Simulation summary

According to LDA, Co4Ag3Al [Cm] (no spin) (remark: doubtful: it includes the strain energy of another functional's geometry) has an energy relative to the ferromagnetically initialized state of -17.02 meV per Co atom.